Computed values

## BaAgVTe3 in P21/m, (010) surface, 8.5 Å film
HISS results
E_vac − E_CBM: 4.68 eV

## potassium cuprate(III) in Cmcm, No. 63, (110) face, top layer K, then 2 O, from the bulk band edges
DFT (r2SCAN) results
E_vac − E_CBM: 2.63 eV